First-principles data

| Crystal | Symmetry | Method | Distance to the next conduction band of its spin [eV] | Hole mass [m_e] | Hole density of states mass [m_e] | Effective density of valence states at 300 K [per cm³] | Distance to the next valence band of its spin [eV] |
|---|---|---|---|---|---|---|---|
| Gd2GeO4(CO3) | P-1 | r²SCAN | 0.00 | 6.6 | 7.6 | 5.2e+20 | 0.17 |